- CrCo2Te4 [C2/m]: PET-OMat-S (machine-learned potential) conventional cell volume (Z = 2) 296.2 Å³
- Ba2HfReO6 [P4/mmm]: r2SCAN conventional cell volume 277.8 Å³, number of formula units Z 2, volume per atom 13.89 Å³
- RbNaCdS2 [I-4m2]: rSCAN conventional cell volume (10 atoms) 265.4 Å³, volume per atom 26.54 Å³
- NiCl3 [R-3]: r²SCAN+rVV10 conventional cell volume (hexagonal axes) 454.6 Å³, number of formula units Z 6